Calculated properties

crystal & space group & system & functional & remark & result \\
\hline
A15 HgTi₃ & Pm3̄n & - & DFT (r2SCAN) & - & plasma frequency 2.27 eV; rms Fermi velocity 1.94 ×10⁵ m/s; resistivity times mean free path 19.7 ×10⁻¹⁶ Ω m² \\
Ca₃SiO & Imma & O vacancy, in the growth that favours it most & r2SCAN with HSE06 band edges & further charges may be stable & formation energy with Fermi level at valence band top (charge +1) 0.70 eV; formation energy with Fermi level at valence band top (charge 0) 0.82 eV \\
Al₃Co₄Ti₂ & P3̄m1 & - & DFT (PBEsol) & - & formation energy -0.54 eV per atom \\
Sc₆CS₅ & C2/m & - & hybrid DFT (HSE06) & - & calculated band gap 0.00 eV \\